Computed values

PBEsol+DMFT predicts that VZrHfSe₆ (#146) (on the lattice of HfZrVS6) has an electronic heat capacity coefficient γ of 36.432 mJ/(mol K²). r²SCAN gives La2Ga3Ge4 (Cmce) an energy above hull of 86 meV/atom, a cohesive energy of 4.04 eV/atom, a states at Fermi level of 0.25 per eV per atom, an unenhanced Sommerfeld coefficient of 5.31 mJ/(mol K²) and a density of 6.76 g/cm³.